We ran PBEsol+D3(BJ) on cubic CdSe in F-43m and found that its conventional cell volume (Z = 4) is 216.4 Å³ and its volume per atom is 27.05 Å³. We ran r2SCAN+U+rVV10 on MnFeO2(OH) in Pna21 and found that its cell volume is 478.6 Å³ and its number of formula units Z is 8. When ZnSiS3 in Cc is calculated with MACE-MPA-0 (machine-learned potential), the unit cell volume is 432.4 Å³ and the number of atoms in the cell is 20. When MnHgPI in P3m1 is calculated with PET-OMat-S (machine-learned potential), the volume of the conventional unit cell is 105.0 Å³ and the number of atoms in the cell is 4.